First-principles data

At the r²SCAN level, KLiPO3F·H2O (P21/c) shows a mean vibrational wavenumber of the K sublattice of 123 cm^-1, a mean vibrational wavenumber of the Li sublattice of 435 cm^-1, a mean vibrational wavenumber of the H sublattice of 1712 cm^-1, a mean vibrational wavenumber of the P sublattice of 635 cm^-1, a mean vibrational wavenumber of the O sublattice of 460 cm^-1 and a mean vibrational wavenumber of the F sublattice of 333 cm^-1.